At the GGA-PBEsol level, BiMg4Pd7 [P4/nmm] shows a net moment per formula unit of 0.00 μB.
At the r²SCAN level, La32Sn23 [I-4] shows a total magnetic moment of 0.00 μB per formula unit.
According to r2SCAN+U, CaO4Ti2 [Pnma] has a magnetic moment per formula unit of 0.00 μB.
According to GGA-PBEsol, CaCl6Mn [R-3] (remark: another spin order may be lower) has a total magnetic moment of 3.00 μB per formula unit.
At the r²SCAN level, trivanadium silicide [I-42m] shows a magnetic moment of 0.00 μB per formula unit.
At the r²SCAN level, AgO8TmW2 [I-4] (remark: 4f moments left out) shows a total spin moment of 0.00 μB per formula unit.
At the HSE level, Ga2SnTe [I-42d] shows a net moment of 0.00 μB/formula unit.
According to PBEsol+SOC, plutonium monosilicide [Pm-3m] (remark: another spin order may be lower) has a M_tot per f.u. of 4.88 Bohr magnetons.